First-principles data

- cubic CdKF$_3$: r2SCAN meta-GGA unit cell volume (5 atoms) 85.11 Å³
- cubic Ga$_2$Ta$_3$N (P4$_1$32): DFT (PBEsol) cell volume (Z = 4) 335.8 Å³
- hexagonal BN (P$\bar{6}$m2): GFN1-xTB (tight binding) unit cell volume (4 atoms) 37.04 Å³
- hexagonal Al$_3$Nb$_3$C$_5$ (P6$_3$/mmc): SevenNet-0 (machine-learned potential) conventional cell volume (Z = 2) 255.1 Å³
- PtSbS (P213): LAK volume of the conventional unit cell (Z = 4) 260.5 Å³
- TiC (P63/mmc): GFN1-xTB (tight binding) unit cell volume 83.87 Å³, number of formula units Z 4
- Ba3NbFe2S9 (P-3m1): HSE06 hybrid DFT unit cell volume 338.0 Å³, number of formula units Z 1
- SrGa2PtO6 (R-3): BEEF-vdW cell volume (hexagonal axes) 425.8 Å³, number of formula units Z 3
- AgCuAl2S2Te2 (C2): optPBE-vdW unit cell volume 399.2 Å³, number of formula units Z 2, volume per atom 24.95 Å³
- cubic TaAlCa$_2$O$_6$ (Fm$\bar{3}$m): AM05 unit-cell volume (Z = 4) 451.5 Å³
- Sc2Co3As4 (I4/mmm): DFT (PBE) cell volume 559.4 Å³, number of formula units Z 4, volume per atom 15.54 Å³
- rhombohedral CuGe$_3$Se$_4$ (R$\bar{3}$m): r2SCAN+rVV10 unit cell volume (hexagonal axes) 1120 Å³, number of formula units Z 6
- orthorhombic ReTi$_{35}$Hf$_{12}$ (Amm2): r2SCAN meta-GGA unit cell volume 1778 Å³, number of atoms in the cell 96
- orthorhombic Te (Fmmm): BEEF-vdW conventional cell volume (8 atoms) 266.5 Å³
- SbNbAs2I2 (Imm2, orthorhombic): PET-OMAD-S (machine-learned potential) volume of the conventional unit cell 720.2 Å³, number of formula units Z 4, volume per atom 30.01 Å³
- CaLaZnSbO6 (Cm): DFT (PBEsol) volume of the unit cell (20 atoms) 247.5 Å³
- tetragonal CuMoTi (P4/nmm): DFT (PBEsol) cell volume 85.12 Å³, number of formula units Z 2
- rhombohedral Be$_2$KBO$_3$Br$_2$ (R32): r2SCAN meta-GGA volume of the unit cell (hexagonal axes) 483.4 Å³, number of atoms in the cell 27
- NaCl-type HgO: rev-vdW-DF2 (remark: doubtful: two programs disagree under rev-vdW-DF2) unit cell volume 117.2 Å³, number of formula units Z 4, volume per atom 14.65 Å³
- tetragonal Cu$_2$Hf$_2$GeSiSb$_2$ (P$\bar{4}$m2): DFT-LDA volume of the unit cell 138.0 Å³, number of formula units Z 1, volume per atom 17.25 Å³
- α-AlF3 (R-3c): r2SCAN meta-GGA volume of the conventional unit cell (hexagonal axes) 257.8 Å³, number of formula units Z 6
- rhombohedral NiCoSi$_4$ (R$\bar{3}$m): DFT (PBEsol) conventional cell volume (hexagonal axes, Z = 3) 227.5 Å³, volume per atom 12.64 Å³
- Sn3SeTe2 (P-3m1): revTPSS cell volume V (Z = 1) 179.5 Å³
- hexagonal CoVSi (P6$_3$/mmc): DFT (PBEsol) unit cell volume 68.73 Å³, number of formula units Z 2